{"formula": "NiAu2Zn2", "sg": "C2/m, #12", "xc": "r²SCAN", "distance between the nearest nickel and zinc atoms [Å]": 2.61, "distance between the nearest gold and zinc atoms [Å]": 2.62}
{"formula": "a-Ge50Se30Te20", "xc": "r2SCAN+rVV10", "remark": "a learned potential made the glass; this method failed its lab check; its conductivities tend to be low", "harmonic (Allen-Feldman) thermal conductivity at 100 K [W/(m·K)]": 0.166, "harmonic (Allen-Feldman) thermal conductivity at 150 K [W/(m·K)]": 0.176, "harmonic (Allen-Feldman) thermal conductivity at 200 K [W/(m·K)]": 0.180, "harmonic (Allen-Feldman) thermal conductivity at 250 K [W/(m·K)]": 0.182, "harmonic (Allen-Feldman) thermal conductivity at 400 K [W/(m·K)]": 0.184, "harmonic (Allen-Feldman) thermal conductivity at 500 K [W/(m·K)]": 0.185}
{"formula": "La2N2S", "sg": "C2/c, #15", "case": "evaluated at temperature T = 600 K", "xc": "r²SCAN", "median phonon mean free path for heat conduction [nm]": 13, "median speed of heat-carrying phonons [km/s]": 2.6, "thermal-conductivity-weighted median phonon lifetime [ps]": 4.4}
{"formula": "LuBO3 (lutetium borate)", "sg": "P-62c, #190", "xc": "PBE0", "remark": "without LO-TO splitting", "ω_max(Γ) [cm-1]": 1263}
{"formula": "RbCd2BO3BrCl", "sg": "R3, #146", "xc": "HSE", "computed band gap [eV]": 4.08}
{"formula": "LuAlO3 (LuAP)", "sg": "Ia-3, #206", "xc": "r²SCAN", "ΔEf [eV/atom]": -3.57}
{"formula": "C4H10Se", "sg": "P21, #4", "case": "external pressure of 4 GPa", "xc": "HSE06+D3(BJ)", "computed smallest direct gap [eV]": 4.425, "hole conductivity effective mass (directional harmonic mean) [m₀]": 2.841}
{"formula": "CaNi7O12", "sg": "Im-3, #204", "xc": "r2SCAN+U", "net magnetization [μB/atom]": 0.30}
{"formula": "C11H13F3O7", "sg": "P21, #4", "xc": "r2SCAN+rVV10", "distance to the convex hull [meV atom⁻¹]": 235, "E_coh per atom [eV/atom]": 4.73, "density [g cm⁻³]": 1.61}
{"formula": "Ta7B4C4", "sg": "Immm", "xc": "r²SCAN", "number of 5d electrons per tantalum atom in filled states": 3.8, "normalized first moment of the occupied Ta 5d projected density of states about EF [eV]": -4.50, "number of 2p electrons per boron atom in filled states": 2.5, "number of 2p electrons per carbon atom in filled states": 3.4, "normalized first moment of the occupied C 2p projected density of states about EF [eV]": -5.04}
{"formula": "Mg2TiRh5B2", "sg": "P4/mbm, #127", "xc": "r²SCAN", "absorptive part of the interband relative permittivity at 0.5 eV": 86, "absorptive part of the interband relative permittivity at 0.75 eV": 43, "absorptive part of the interband relative permittivity at 1 eV": 24, "absorptive part of the interband relative permittivity at 1.25 eV": 20, "absorptive part of the interband relative permittivity at 1.5 eV": 18, "absorptive part of the interband relative permittivity at 2 eV": 17}
{"formula": "ReTc2N", "sg": "P-6m2, #187", "xc": "r²SCAN", "number of 5d electrons per rhenium atom in filled states": 5.8, "normalized first moment of the occupied Re 5d projected density of states about EF [eV]": -3.21, "number of 4d electrons per technetium atom in filled states": 5.8, "normalized first moment of the occupied Tc 4d projected density of states about EF [eV]": -3.35, "number of 2p electrons per nitrogen atom in filled states": 4.0, "normalized first moment of the occupied N 2p projected density of states about EF [eV]": -6.27}
{"formula": "Sc3Ir2", "sg": "P-3m1, #164", "xc": "r²SCAN", "elastic shear modulus [GPa]": 42.6, "E [GPa]": 115, "Poisson's ratio σ": 0.35, "density [g cm⁻³]": 8.85, "bulk modulus of elasticity [GPa]": 127, "universal anisotropy": 0.83}
{"formula": "X2-scandium oxyorthosilicate", "sg": "C2/c, #15", "xc": "r²SCAN", "centre wavenumber of the strongest Raman band [cm-1]": 156, "percentage contribution of the strongest mode to the total integrated Raman intensity": 10, "scattering efficiency per unit path length and solid angle of the strongest Raman peak [×10⁻⁹ per cm per sr]": 34, "total Raman efficiency S_tot [×10⁻⁹ per cm per sr]": 350, "average electronic dielectric constant": 3.62}
{"formula": "Ag3InF6", "sg": "R-3c, #167", "xc": "r²SCAN", "effective mass of electrons [m₀]": 0.48}
{"formula": "LiPaTiO5", "sg": "C2/c, #15", "xc": "r²SCAN", "volume [A^3/atom]": 14.5}
{"formula": "ScZrMnCo3", "sg": "R3m, #160", "xc": "r²SCAN", "electric field gradient Vzz at Co [×10²¹ V/m²]": -6.25, "η of the EFG at Co": 0.09, "size of the Co NMR quadrupolar coupling CQ [MHz]": 63.5, "highest-frequency Co NQR line [MHz]": 13.6}
{"formula": "tetragonal Ta3B2 (110)/orthorhombic NdRhO3 (100)", "xc": "r2SCAN+rVV10 with HSE06 band edges", "remark": "this method failed a lab check: a barrier's change between two metals on one substrate; 4f levels left out", "n-type SBH [eV]": 0.689, "p-type SBH [eV]": 1.57}
{"formula": "K3Gd3O5NH", "sg": "Cmc21, #36", "xc": "r2SCAN+U ΔSCF, scaled to measurement", "predicted lowest Ce³⁺ 4f → 5d excitation energy [eV]": 2.25}
{"formula": "KLaSe2", "sg": "R-3m, #166", "xc": "r2SCAN+rVV10", "in-plane (ab) hole effective mass [m₀]": 0.95, "mh* along c [m₀]": 3.0}
{"formula": "orthorhombic bismuth tantalate", "case": "structure relaxed at the r²SCAN level", "lab value": "BiTaO4 (phase not stated): band gap 2.7 eV", "xc": "HSE", "computed band gap [eV]": 4.46}
{"formula": "V6Ni16Si7", "sg": "Fm-3m, #225", "xc": "r2SCAN + SOC", "MAE per unit volume [MJ/m³]": -0.13, "E_MCA [meV per magnetic atom]": -0.045, "spin contribution to the magnetization [T]": 0.12}
{"formula": "(1 0 0) Mg2AgGaSe4 surface", "sg": "I-42m, #121", "case": "11.9-Å-thick slab", "xc": "mBEEF", "E_vac − E_CBM [eV]": 4.82}
{"formula": "CeFe(PO4)2", "sg": "P-3", "xc": "r2SCAN+U", "electric field gradient Vzz at Fe [×10²¹ V/m²]": -2.61, "η of the EFG at Fe": 0.00, "electric field gradient Vzz at P [×10²¹ V/m²]": -1.19, "η of the EFG at P": 0.01}